- BaPt2P2 (#139): r2SCAN bare intraband plasma frequency ħω_p 4.92 eV, minimum Drude plasma frequency over polarization directions 3.89 eV, first (lowest) plasmon energy 12.76 eV, localized surface plasmon resonance quality factor −ε_1/ε_2 at 633 nm 0.19, solar absorptance of an opaque sample 47 %, daylight transmittance of a 10 nm film 38 %
- ordered Mn2Ga0.5Al0.5C (#187): r2SCAN bare intraband plasma frequency ħω_p 2.63 eV, minimum Drude plasma frequency over polarization directions 2.02 eV, first (lowest) plasmon energy 13.37 eV, solar absorptance of an opaque sample 47 %, daylight transmittance of a 10 nm film 19 %, width of the energy range where the principal components of Re ε differ in sign 0.00 eV
- V5Sb (Cmmm): r2SCAN bare intraband plasma frequency ħω_p 3.12 eV, minimum Drude plasma frequency over polarization directions 2.99 eV, first (lowest) plasmon energy 19.86 eV, solar absorptance of an opaque sample 42 %, daylight transmittance of a 10 nm film 19 %, width of the energy range where the principal components of Re ε differ in sign 0.00 eV
- Y3Pd4Zn2 (#12): r2SCAN bare intraband plasma frequency ħω_p 3.96 eV, minimum Drude plasma frequency over polarization directions 3.32 eV, first (lowest) plasmon energy 11.63 eV, localized surface plasmon resonance quality factor −ε_1/ε_2 at 633 nm 0.53, solar absorptance of an opaque sample 38 %, daylight transmittance of a 10 nm film 37 %
- V4NiRu5 (P4/mmm): r2SCAN bare intraband plasma frequency ħω_p 3.40 eV, minimum Drude plasma frequency over polarization directions 2.46 eV, first (lowest) plasmon energy 10.83 eV, solar absorptance of an opaque sample 35 %, daylight transmittance of a 10 nm film 9 %, width of the energy range where the principal components of Re ε differ in sign 0.00 eV
- TaGa2Al (#139): r2SCAN bare intraband plasma frequency ħω_p 2.17 eV, minimum Drude plasma frequency over polarization directions 1.81 eV, first (lowest) plasmon energy 17.53 eV, solar absorptance of an opaque sample 49 %, daylight transmittance of a 10 nm film 20 %, width of the energy range where the principal components of Re ε differ in sign 0.00 eV
- VFeCu (#63): r2SCAN bare intraband plasma frequency ħω_p 4.44 eV, minimum Drude plasma frequency over polarization directions 3.20 eV, first (lowest) plasmon energy 14.72 eV, solar absorptance of an opaque sample 42 %, daylight transmittance of a 10 nm film 23 %, width of the energy range where the principal components of Re ε differ in sign 0.00 eV
- Ba4Ir2CuZn (P-6m2): r2SCAN+rVV10 bare intraband plasma frequency ħω_p 2.14 eV, minimum Drude plasma frequency over polarization directions 2.03 eV, solar absorptance of an opaque sample 52 %, daylight transmittance of a 10 nm film 35 %, width of the energy range where the principal components of Re ε differ in sign 0.00 eV
- La6S5 (#12): r2SCAN+rVV10 bare intraband plasma frequency ħω_p 2.91 eV, minimum Drude plasma frequency over polarization directions 2.35 eV, first (lowest) plasmon energy 12.00 eV, localized surface plasmon resonance quality factor −ε_1/ε_2 at 633 nm 0.81, solar absorptance of an opaque sample 43 %, daylight transmittance of a 10 nm film 63 %
- Tm5Mg24 (#217): r2SCAN bare intraband plasma frequency ħω_p 2.95 eV, first (lowest) plasmon energy 11.38 eV, localized surface plasmon resonance quality factor −ε_1/ε_2 at 633 nm 1.2, solar absorptance of an opaque sample 25 %, daylight transmittance of a 10 nm film 26 %, avg. Im ε_inter for λ from 800 to 2500 nm 58
- Ti3Rh4Ga (#51): r2SCAN bare intraband plasma frequency ħω_p 3.20 eV, minimum Drude plasma frequency over polarization directions 1.98 eV, first (lowest) plasmon energy 12.34 eV, solar absorptance of an opaque sample 45 %, daylight transmittance of a 10 nm film 23 %, width of the energy range where the principal components of Re ε differ in sign 0.00 eV
- TbCuSb2 (#129): r2SCAN bare intraband plasma frequency ħω_p 5.01 eV, minimum Drude plasma frequency over polarization directions 2.18 eV, first (lowest) plasmon energy 15.29 eV, solar absorptance of an opaque sample 45 %, daylight transmittance of a 10 nm film 26 %, width of the energy range where the principal components of Re ε differ in sign 0.00 eV
- ErNiGe3 (#65): r2SCAN bare intraband plasma frequency ħω_p 4.25 eV, minimum Drude plasma frequency over polarization directions 2.56 eV, first (lowest) plasmon energy 16.75 eV, solar absorptance of an opaque sample 44 %, daylight transmittance of a 10 nm film 21 %, width of the energy range where the principal components of Re ε differ in sign 0.00 eV
- MnCoCuZn (F-43m): r2SCAN bare intraband plasma frequency ħω_p 6.39 eV, first (lowest) plasmon energy 14.39 eV, localized surface plasmon resonance quality factor −ε_1/ε_2 at 633 nm 0.39, solar absorptance of an opaque sample 38 %, daylight transmittance of a 10 nm film 29 %, avg. Im ε_inter for λ from 800 to 2500 nm 15
- CaAu4ZnAl2 (R-3m): r2SCAN bare intraband plasma frequency ħω_p 6.26 eV, minimum Drude plasma frequency over polarization directions 4.27 eV, first (lowest) plasmon energy 11.42 eV, localized surface plasmon resonance quality factor −ε_1/ε_2 at 633 nm 0.82, solar absorptance of an opaque sample 26 %, daylight transmittance of a 10 nm film 25 %
- Sc6Ge2PTe3 (#12): r2SCAN bare intraband plasma frequency ħω_p 2.90 eV, minimum Drude plasma frequency over polarization directions 2.49 eV, first (lowest) plasmon energy 0.70 eV, width of the transparency window above the plasmon 0.00 eV, solar absorptance of an opaque sample 59 %, daylight transmittance of a 10 nm film 36 %
- Rh5PdGa4 (#123): r2SCAN bare intraband plasma frequency ħω_p 3.98 eV, minimum Drude plasma frequency over polarization directions 2.54 eV, first (lowest) plasmon energy 19.44 eV, localized surface plasmon resonance quality factor −ε_1/ε_2 at 633 nm 0.10, solar absorptance of an opaque sample 41 %, daylight transmittance of a 10 nm film 25 %
- BaIrSi (#64): r2SCAN bare intraband plasma frequency ħω_p 2.73 eV, minimum Drude plasma frequency over polarization directions 0.98 eV, first (lowest) plasmon energy 11.26 eV, solar absorptance of an opaque sample 56 %, daylight transmittance of a 10 nm film 48 %, width of the energy range where the principal components of Re ε differ in sign 0.00 eV
- La2Pd3Cu2 (#63): r2SCAN bare intraband plasma frequency ħω_p 2.99 eV, minimum Drude plasma frequency over polarization directions 2.53 eV, first (lowest) plasmon energy 10.30 eV, localized surface plasmon resonance quality factor −ε_1/ε_2 at 633 nm 0.05, solar absorptance of an opaque sample 45 %, daylight transmittance of a 10 nm film 30 %
- ThPa3O8 (R-3m): r2SCAN bare intraband plasma frequency ħω_p 1.64 eV, minimum Drude plasma frequency over polarization directions 0.51 eV, first (lowest) plasmon energy 12.33 eV, solar absorptance of an opaque sample 77 %, daylight transmittance of a 10 nm film 89 %, width of the energy range where the principal components of Re ε differ in sign 0.04 eV
- La2NF2 (#164): r2SCAN+rVV10 bare intraband plasma frequency ħω_p 3.42 eV, minimum Drude plasma frequency over polarization directions 1.37 eV, first (lowest) plasmon energy 1.93 eV, onset of interband transitions 0.49 eV, width of the transparency window above the plasmon 0.57 eV, solar absorptance of an opaque sample 64 %
- Pd5PtAg4 (#123): r2SCAN bare intraband plasma frequency ħω_p 5.98 eV, minimum Drude plasma frequency over polarization directions 5.00 eV, first (lowest) plasmon energy 22.65 eV, localized surface plasmon resonance quality factor −ε_1/ε_2 at 633 nm 0.61, solar absorptance of an opaque sample 32 %, daylight transmittance of a 10 nm film 29 %
- SrAu2ZnAl (#119): r2SCAN bare intraband plasma frequency ħω_p 5.80 eV, minimum Drude plasma frequency over polarization directions 4.14 eV, first (lowest) plasmon energy 8.84 eV, localized surface plasmon resonance quality factor −ε_1/ε_2 at 633 nm 0.67, solar absorptance of an opaque sample 29 %, daylight transmittance of a 10 nm film 25 %
- NiRhCuGe (#216): r2SCAN bare intraband plasma frequency ħω_p 5.68 eV, first (lowest) plasmon energy 16.18 eV, localized surface plasmon resonance quality factor −ε_1/ε_2 at 633 nm 0.26, solar absorptance of an opaque sample 41 %, daylight transmittance of a 10 nm film 34 %, avg. Im ε_inter for λ from 800 to 2500 nm 23